DFT results

With r2SCAN+U, we obtain for a neutral O vacancy in CrP2O7 (P21) (site 2a at 0.28 0.14 0.01, O-rich) a variation of the total magnetic moment of 2 μB.
Calculations on a neutral magnesium vacancy in CdHg2MgTe4 (I-42m) (magnesium-rich environment) with r2SCAN+rVV10 yield a variation of the total magnetic moment of 0.0 μB.
Calculations on a neutral zirconium vacancy in zirconium triselenide (ZrSe3) (P21/m) (zirconium-rich environment) with r2SCAN+rVV10 yield a variation of the total magnetic moment of 0.0 μB.